Within HSE06 with independent particles, at long wavelengths, TlBiS2 (R-3m) (wavelength: 248) is found to have a HSE06 independent-particle refractive index in the long-wavelength limit of 3.37 and a long-wavelength birefringence in the independent-particle approximation with HSE06 bands of 0.057.